Computed values

| crystal | method | band offset VBM(film) − VBM(substrate) [eV] | band offset CBM(film) − CBM(substrate) [eV] |
|---|---|---|---|
| RuSi(110)/cubic ZnS(110) interface | r2SCAN+rVV10 with HSE06 band edges | 1.57 | -1.14 |
| SrHfO3(010)/LiF(100) interface | r2SCAN+rVV10 with HSE06 band edges | 3.01 | -3.09 |
| MgGeAs2(100)/CaP(10-10) interface | r2SCAN+rVV10 with HSE06 band edges | -0.19 | 0.30 |
| Pmc21 ScAlN2(110) [wurtzite (10-10)] on F-43m BeTe(110) | r2SCAN+rVV10 with HSE06 band edges | -2.33 | -0.51 |
| MgF2(101)/LaGaO3(110) interface, fit 3 | r2SCAN+rVV10 with HSE06 band edges | -2.24 | 1.88 |
| C2/c Y2MoO6(010) on Fm-3m Rb2S(110) | r2SCAN+rVV10 with HSE06 band edges | -1.72 | -1.35 |
| SiO2(101) [I-42d]/SnO2(101) interface, fit 2 | r2SCAN+rVV10 with HSE06 band edges | -0.685 | 4.29 |
| Cu3VSe4(100)/cubic C(100) interface | r2SCAN+rVV10 with HSE06 band edges | 0.66 | -2.94 |